Ba2YGeS5 in Cmc2_1 was studied in r2SCAN+SOC (remark: The undoped crystal's own electrons and holes change the coefficient by 10 μV/K or more up to 10²¹ per cm³ at 300 K, up to 10²¹ at 600 K and up to 10²¹ at 900 K, and the second set's often at heavier doping and lower temperature too. Those values, of which some even have their sign reversed, hang on the overlap, and on giving electrons and holes the same relaxation time. r2SCAN can close a real gap. HSE06 gives these bands no gap), where its undoped electrical conductivity over relaxation time at 300 K equals 110 ×10¹⁸ per Ω m s, its undoped electrical conductivity over relaxation time at 600 K equals 110 ×10¹⁸ per Ω m s and its undoped electrical conductivity over relaxation time at 900 K equals 110 ×10¹⁸ per Ω m s.
KOsF6 (potassium hexafluoroosmate(V)) in R-3 was studied in r²SCAN, where its magnetic moment per atom equals 0.0 μ_B/atom.